Computed values

crystal, space group, theory, remark, result
Ni2Cu3Co3, #10, SCAN+rVV10, another spin order may be lower, magnetic moment 6.68 μB per formula unit
Ni8Cr, #139, r2SCAN meta-GGA, -, total magnetic moment per formula unit 7.26 μB
Pd2NiLi, #99, r2SCAN meta-GGA, the magnetic order is undecided, total magnetic moment 0.97 μB/formula unit
W2VMnLi4O12, #1, r2SCAN+U, -, total moment μ_tot 0.00 μB per formula unit
La3Si2, #127, vdW-DF3-opt2, -, total magnetic moment 0.00 μB per formula unit
Ni2AuZn, C2/m, mBEEF, another spin order may be lower, total moment μ_tot 0.83 μB per formula unit
Hf2CrMn2N5, #166, r2SCAN+rVV10, -, total spin moment 0.00 μB/formula unit
Pu4Se3S, #221, DFT (PBEsol), another spin order may be lower, magnetic moment 22.74 μB per formula unit
RhAgF6, #2, r2SCAN meta-GGA, -, total spin moment 2.0 μB per formula unit
La3Pt3As2P, P-3m1, r2SCAN meta-GGA, -, net magnetic moment 0.00 μB per formula unit
Hg3CdZn4Se8, P-4, r2SCAN+rVV10, -, net magnetic moment 0.00 μB/formula unit
IrRu2Fe6Ni3, Cmmm, DFT (PBE), another spin order may be lower, magnetic moment 15.94 μB per formula unit
PtNiCo8Ir2, #5, DFT (PBEsol), another spin order may be lower, net moment 14.20 μB/formula unit
TiNa2FCl4, #123, BEEF-vdW, another spin order may be lower, total magnetic moment 1.00 μB per formula unit
Pt4Tm3Ge4, #71, DFT (PBE), 4f moments left out, magnetic moment 0.00 μB/formula unit
Rh3DyC, #221, DFT (PBE), other calculations of this phase find no net moment, total magnetic moment per formula unit 4.95 μB
La2SrTe4, #122, r2SCAN+rVV10, -, total magnetic moment 0.00 μB/formula unit
Ga2Sc8Si, #12, r2SCAN meta-GGA, -, total spin moment 2.13 μB per formula unit
NbFeRhZn, F-43m, r2SCAN meta-GGA, -, net moment 0.00 μB/formula unit
Mg3P2, #164, r2SCAN meta-GGA, -, total magnetic moment 0.00 μB/formula unit
GaScN2, #156, r2SCAN meta-GGA, -, magnetic moment 0.00 μB/formula unit
InRh2Lu, #225, r2SCAN meta-GGA, -, net magnetic moment 0.00 μB/formula unit
Cu7CoLi4Si4, #215, r2SCAN meta-GGA, -, net moment per formula unit 0.00 μB
LaNiO2, P4/mmm, LDA+U, other calculations of this phase find no net moment, magnetic moment 0.94 μB per formula unit
AlNb3C, #63, DFT (PBEsol), -, total spin moment 0.00 μB/formula unit
GeNb9O9Cl20F, Cm, r2SCAN+D4, -, net magnetic moment 0.00 μB per formula unit
V2Fe3Pt3, C222, optB88-vdW, doubtful; another spin order may be lower, magnetic moment per formula unit 5.18 μB
GaSrSbO, #160, r2SCAN meta-GGA, -, total magnetization per formula unit 0.00 Bohr magnetons
MnCo3Li3O8, #166, PBE+U, another spin order may be lower, magnetic moment 3.0 μB per formula unit
H4MnO2F2, #12, LDA+U, other calculations of this phase find no net moment, magnetic moment per formula unit 5.00 μB
Mo2CaO6, #12, HSE06 hybrid DFT, another spin order may be lower, total spin moment per formula unit 2.00 μB
MoTiHf, #156, r2SCAN meta-GGA, -, net magnetic moment 0.00 μB/formula unit